Calculated properties

| Crystal | Case | Functional | Energy gain upon self-trapping [eV] | Trap level above the valence band edge [eV] | Strain energy of the distorted lattice [eV] |
|---|---|---|---|---|---|
| beta-thorium chloride | self-trapped hole (STH) | r2SCAN+rVV10 | 0.72 | 2.34 | 1.62 |